Calculated properties

rhombohedral Na2AgSbBr6 [R3, No. 146], neutral interstitial sodium (Na_i), vs. pure elements, 30 atoms/cell by SCAN (remark: doubtful: it includes the strain energy of another functional's geometry) => E_f -0.88 eV
La2NiIn10 [I4/mmm], neutral In-on-La antisite, 26-atom cell, from the pure elements by MACE-MPA-0 (machine-learned potential) => E_f 2.24 eV
triclinic Y3BiO7 [P-1, No. 2], neutral bismuth vacancy (VBi), 1b site (0, 0, 0.5), under Bi-rich conditions by r2SCAN => E_f 8.03 eV
orthorhombic Sc3Te4 [Pbam, No. 55], neutral tellurium vacancy (VTe) (4-fold site), 28-atom cell, Sc-rich growth conditions by r2SCAN => E_f 1.40 eV
orthorhombic Pt2Al [Pnma, No. 62], neutral platinum vacancy (VPt), Pt-rich chemical potential, lattice site 4c, frac. coords. [0.05, 0.25, 0.21] by r2SCAN => E_f 1.28 eV
K2MnAs2O7 [P-421m], neutral O vacancy, O-rich by r2SCAN+U => E_f 2.13 eV
trigonal SrCaSi [P31m, No. 157], neutral calcium-on-strontium antisite defect (CaSr), vs. pure elements, 27 atoms/cell by r2SCAN (remark: doubtful: it includes the strain energy of another functional's geometry) => E_f -0.01 eV
NpNi2Si2 [I4/mmm], neutral Si vacancy, 40-atom cell, from the pure elements by LDA (remark: doubtful: it includes the strain energy of another functional's geometry) => E_f 3.14 eV